First-principles data

Within r2SCAN+D4, Hf3TiTe2 (space group P4mm) is found to have a formation energy of -0.57 eV per atom.